Calculated properties

formula  symmetry  functional  max. principal RI (λ = 1550 nm)
KGaPH  P3m1  r2SCAN with the gap of HSE06, with independent particles  2.54
kesterite ZnAg₂GeS₄  -  r2SCAN with the gap of HSE06, with independent particles  2.51